{"formula": "orthorhombic RuCo₄Ni₃", "sg": "Pmm2", "xc": "PBEsol+DMFT", "Sommerfeld parameter γ [mJ/(mol K²)]": 112.32}
{"formula": "orthorhombic TiAl₂", "sg": "Cmmm", "case": "(100) in-plane biaxial strain of -3%", "xc": "PBEsol+DMFT", "Sommerfeld parameter γ [mJ/(mol K²)]": 3.681}
{"formula": "tetragonal ordered NbNiSi₀.₂₅Ge₀.₇₅", "sg": "I4mm", "case": "uniaxially strained by -0.75% along [110]", "xc": "PBEsol+DMFT", "Sommerfeld parameter γ [mJ/(mol K²)]": 7.698}
{"formula": "Sn2NbSe2Te4", "sg": "P3m1", "xc": "PBEsol+DMFT", "Sommerfeld parameter γ [mJ/(mol K²)]": 12.402}
{"formula": "monoclinic VTaC₂", "sg": "C2/m", "xc": "PBEsol+DMFT", "Sommerfeld parameter γ [mJ/(mol K²)]": 5.100}
{"formula": "Ti3Co3RuAl", "sg": "C2221", "xc": "PBEsol+DMFT", "Sommerfeld parameter γ [mJ/(mol K²)]": 29.776}
{"formula": "tetragonal VPd₆In", "sg": "P4/mmm", "case": "under an applied pressure of 5 GPa", "xc": "PBEsol+DMFT", "Sommerfeld parameter γ [mJ/(mol K²)]": 28.608}
{"formula": "trigonal VMoWSi₃C₆", "sg": "P3m1", "case": "1/1 superlattice", "xc": "PBEsol+DMFT", "Sommerfeld parameter γ [mJ/(mol K²)]": 12.80}
{"formula": "PtPdNi2", "sg": "R-3m", "case": "(11-20) surface, 5.3 Å film", "xc": "PBEsol+DMFT", "Sommerfeld parameter γ [mJ/(mol K²)]": 53.16}
{"formula": "trigonal Sr₂RhGa₆", "sg": "P-3m1", "case": "(10-10) facet, 5.2 Å slab", "xc": "PBEsol+DMFT", "Sommerfeld parameter γ [mJ/(mol K²)]": 11.403}
{"formula": "orthorhombic V₂FeIr₃", "sg": "Cmmm", "xc": "PBEsol+DMFT", "Sommerfeld parameter γ [mJ/(mol K²)]": 18.858}
{"formula": "hexagonal Mo₃N", "sg": "P6₃22", "xc": "PBEsol+DMFT", "Sommerfeld parameter γ [mJ/(mol K²)]": 7.624}